{"formula": "B19 PtV", "case": "(001) facet", "xc": "BEEF-vdW, on RPBE's structures", "adsorption energy of O by BEEF-vdW [eV]": -1.23}